Task: estimate the r2SCAN shifted to the HSE06 gap result for Cs2BeF4 in Pnma.
Answer: long-wavelength refractive index 1.48, high-frequency dielectric constant ε$_{∞}$ 2.20, n at 589 nm 1.49, Δn (long-wavelength limit) 0.000, refractive-index anisotropy at 589 nm 0.000 and Abbe number 94

Task: estimate the DFT (r2SCAN) result for Zn$_{10}$AgPt$_{6}$ in P$\bar{3}$1m, No. 162.
Answer: E$_{form}$ -0.43 eV per atom

Task: estimate the DFT (r2SCAN) result for Sn$_{2}$PdHf$_{6}$ in P$\bar{6}$2m, No. 189.
Answer: G-modulus 62.3 GPa, Young's modulus of elasticity 161 GPa, Poisson's coefficient ν 0.29, theoretical density 12.3 g cm⁻³, bulk modulus B 129 GPa and universal anisotropy index (5G_V/G$_{R}$ + K$_{V}$/K$_{R}$ − 6) 0.72

Q: What does DFT (r2SCAN) give for Al$_{3}$AgO$_{5}$ in P$\bar{3}$m1, No. 164?
A: The theoretical density is 4.97 g cm⁻³, the energy relative to the most stable decomposition products is 39 meV atom⁻¹ and the crystal binding energy relative to isolated atoms is 5.86 eV per atom.

Task: estimate the DFT (r2SCAN) result for Mg$_{2}$GeS$_{4}$ in I$\bar{4}$2m, No. 121 (evaluated at temperature T = 300 K).
Answer: 50% quantile of the κ$_{L}$-weighted phonon frequency distribution for a 100 nm grain size 65 cm^-1 and 90% quantile of the κ$_{L}$-weighted phonon frequency distribution for a 100 nm grain size 206 cm^-1

Task: estimate the r2SCAN with HSE06 band edges result for the Cr$_{3}$Si/ZnS (001) contact (remark: this method failed a lab check: a barrier's change between two contacts on one III–V crystal; this method failed a lab check: a barrier's change between two nitrides or other such compounds on Si or Ge).
Answer: E$_{c}$ − E$_{F}$ at the interface 0.863 eV and E$_{F}$ − E$_{v}$ at the interface 2.50 eV

Task: estimate the r2SCAN's bands fitted to HSE06's (with spin-orbit coupling) result for HgMgSeS in P3m1, No. 156.
Answer: band-gap energy of the bands employed, from HSE06 with spin-orbit coupling (SOC) 1.17 eV

Task: estimate the r2SCAN with HSE06 band edges result for Sn$_{Bi}$ in AgBi$_{3}$O$_{10}$P$_{2}$ in P1, No. 1 (1a position, fractional coordinates 0.18, 0.59, 0.07, equilibrated with the crystal's decomposition phases).
Answer: formation energy E$_{f}$ of the defect with charge 0 for a Fermi level at the top of the valence band 2.53 eV and formation energy E$_{f}$ of the defect with charge -1 for a Fermi level at the top of the valence band 3.87 eV

Q: What does r2SCANh give for Tl4CdI6 in P4/mnc (on the r2SCAN+rVV10 structure)?
A: The calculated direct band gap is 2.82 eV.
Experimentally, Tl4CdI6 (P4/mnc) has a band gap of 2.8 eV (direct).

Q: What does r2SCAN+rVV10 give for triclinic HfZrO$_{4}$ (001) [baddeleyite (001)] grown on Ba$_{2}$OTe (001)?
A: The interfacial work of separation is 0.854 J/m², the shortest film–substrate distance is 2.72 Å and the interfacial dipole energy is 1.25 eV.

Task: estimate the r2SCAN+rVV10 result for La6Ge2Te3Se in C2/m.
Answer: La–Ge nearest-neighbor distance 2.99 Å, La–Se nearest-neighbor distance 3.10 Å and La–Te nearest-neighbor distance 3.25 Å

Q: What does r2SCAN+rVV10 with HSE06 band edges give for Sc$_{i}$ in ScSbTe$_{3}$ in Pnma, No. 62?
A: The (3+/2+) CTL above the VBM is 0.60 eV, the (3+/2+) CTL below the CBM is 0.56 eV, the (2+/0) CTL above the VBM is 0.78 eV and the (2+/0) CTL below the CBM is 0.37 eV.